r²SCAN run on Na₂ZrSiO₅ in P2₁/c finished: mean Bader charge (Na) = 0.89 e, mean Bader charge (Zr) = 2.71 e, mean Bader charge (Si) = 3.31 e, mean Bader charge (O) = -1.56 e
r²SCAN run on Sb3AlNAs3 in Cm (remark: doubtful: it relaxed to a cell whose proportions differ from the given one's by over 8%) finished: mean electron mass = 0.31 electron masses
r²SCAN run on Cu2MnSiS4 in I-42m, at 600 K finished: lattice thermal conductivity = 2.5 W/(m K), isotopically pure lattice thermal conductivity = 2.5 W/(m K), lattice thermal conductivity in 100 nm grains = 1.6 W/(m K), lattice thermal diffusivity = 1.1 mm²/s, isochoric heat capacity = 2.18 MJ/(m³ K), heat capacity weighted anharmonic linewidth percent of frequency = 6.2
r²SCAN run on Hf₅Se₄ in I4/m finished: energy of formation = -1.06 eV per atom